PET-OMat-S (machine-learned potential) predicts that Pd10AgAu [P4/mmm] has a cell volume V of 188.5 Å³ and a number of formula units Z of 1.
DFT (PBE) predicts that CoCu2Pd3In6 [P2/m] has a cell volume V (12 atoms) of 237.6 Å³.
GFN1-xTB (tight binding) gives InBi₃Se₂Te₄ [No. 44] (remark: doubtful: it relaxed to a cell whose proportions differ from the given one's by over 8%) a cell volume V (20 atoms) of 557.5 Å³.
r2SCAN+rVV10 gives Y₃TiSb₅ [No. 193] a cell volume V of 450.7 Å³ and a number of atoms in the cell of 18.
HISS+SOC gives TaNbC [Fmmm] a cell volume V of 305.7 Å³ and a number of atoms in the cell of 24.
MACE-MPA-0 (machine-learned potential) predicts that TaTi₂Ni₆Al₃ [No. 71] has a cell volume V of 309.7 Å³ and a number of formula units Z of 2.
DFT (PBEsol) gives LaScRh [No. 129] a cell volume V (Z = 2) of 138.2 Å³.
DFT (PBEsol) predicts that Ca₃Ir₂Zn₃ [No. 63] has a cell volume V (32 atoms) of 657.1 Å³ and a volume per atom of 20.54 Å³.
r2SCAN+rVV10 gives LiSnN [No. 12] a cell volume V (12 atoms) of 175.7 Å³ and a volume per atom of 14.64 Å³.
DFT-LDA gives La₂Zn₃Al [No. 8] a cell volume V of 252.5 Å³ and a number of atoms in the cell of 12.
r2SCAN meta-GGA predicts that CaAgInF6 [P42nm] has a cell volume V of 284.9 Å³, a number of formula units Z of 2 and a volume per atom of 15.83 Å³.
DFT-LDA predicts that ZrNb₂C₃ [No. 164] has a cell volume V (Z = 1) of 68.95 Å³.